According to r²SCAN, monoclinic Al2SnV6 [C2/m] has a V–V nearest-neighbor distance of 2.59 Å, a shortest V–Al bond length of 2.65 Å and a shortest V–Sn bond length of 2.72 Å. At the r²SCAN level, orthorhombic FeRu3 [Pmm2] shows a shortest Fe–Ru bond length of 2.60 Å and a Ru–Ru nearest-neighbor distance of 2.62 Å. According to r²SCAN, monoclinic Ca4Rh4Si3 [C2/c] has a shortest Rh–Si bond length of 2.36 Å and a shortest Ca–Rh bond length of 2.90 Å. At the r²SCAN level, HfNi12Al3 [P4/mmm] shows a shortest Ni–Al bond length of 2.48 Å, a Ni–Ni nearest-neighbor distance of 2.48 Å and a shortest Hf–Ni bond length of 2.54 Å. At the r²SCAN level, cubic Nb3Ru [Fm-3m] shows a Nb–Nb nearest-neighbor distance of 2.78 Å and a shortest Nb–Ru bond length of 2.78 Å. According to r²SCAN+rVV10, monoclinic Co2MnTe6 [C2/m] has a shortest Co–Te bond length of 2.54 Å and a shortest Mn–Te bond length of 2.66 Å. According to r²SCAN, monoclinic La2O7SrTe [P2_1/c] has a shortest Te–O bond length of 1.91 Å, a shortest La–O bond length of 2.33 Å and a shortest Sr–O bond length of 2.53 Å. According to r²SCAN, monoclinic CoSi2Zr2 [C2/m] has a shortest Co–Si bond length of 2.26 Å and a shortest Zr–Si bond length of 2.70 Å.